formula & space group & system & functional & result & measured \\
\hline
NiTa3S6 & P63/mcm & double counting: fixed, kelvin: 600 & PBEsol+DMFT at 600 K with a fixed double counting & magnetic ions' share of the states at the poorer edge of the gap by DMFT, taken as 0 if there is no gap or a wide band sets it 0.0 %; electronic heat capacity coefficient by DMFT 37 mJ/(mol K²) & - \\
β-La & - & - & PBE & heat capacity at constant pressure at 300 K 26.09 J/(mol K); entropy at 298.15 K 58.08 J/(mol K) & La (A3 (hexagonal), P63/mmc): heat capacity = 27.8 J/(mol K) (298 K); La (P63/mmc): standard entropy = 57.3 J/(mol K) (298 K) \\
Hf2Zr3Ir3H & P6_3/mcm, #193 & - & a learned potential, quasi-harmonic to first order, at constant pressure, on a structure that the potential relaxed and DFT didn't & heat capacity at constant pressure at 300 K by a learned potential 208.8 J/(mol K) & - \\
K5Na3S4 & P-42m, #111 & - & PBEsol, harmonic, at constant volume & harmonic heat capacity at 298 K by PBEsol 287 J/(mol K) & - \\
Cr3Si-type Mo3Si & - & - & PET-OMAD-S (machine-learned potential) & lowest optical phonon at the zone centre (negative if imaginary) 148.9 cm⁻¹; mean linear thermal expansion coefficient at 300 K 5.594 10⁻⁶/K; mean Grüneisen parameter at 300 K 1.611; heat capacity at constant pressure at 300 K 89.96 J/(mol K); entropy at 298.15 K 98.16 J/(mol K) & linear thermal expansion coefficient = 6.98 10⁻⁶/K (A15, 298 to 1273 K), heat capacity = 93.1 J/(mol K) (single crystal, 298 K), standard entropy = 106.3 J/(mol K) (single crystal, 298 K) \\
Pd3Hg2S2 & R-3m, #166 & - & PET-OMAD, quasi-harmonic to first order, at constant pressure (on a structure that the potential relaxed and DFT didn't) & heat capacity at constant pressure at 300 K by a learned potential 166.6 J/(mol K) & - \\
Ca2Ge & Fm-3m & - & PBEsol & mean linear thermal expansion coefficient at 300 K 14.40 10⁻⁶/K; mean Grüneisen parameter at 300 K 1.228; heat capacity at constant pressure at 300 K 72.84 J/(mol K); entropy at 298.15 K 107.70 J/(mol K) & - \\
Mg(OH)Cl & P6_3mc, #186 & - & r2SCAN+rVV10, harmonic & ratio of the lowest phonon gap's upper edge to its lower (1 if there is no gap) by r2SCAN 1.11; zero-point energy by r2SCAN 118.6 meV per atom; vibrational entropy at 298 K by r2SCAN 71.6 J/(mol K); harmonic heat capacity at 298 K by r2SCAN 70.0 J/(mol K) & Mg(OH)Cl (phase not stated): heat capacity = 74.1 J/(mol K) (298 K); Mg(OH)Cl (phase not stated): standard entropy = 19.8 cal/(mol K) (298 K) \\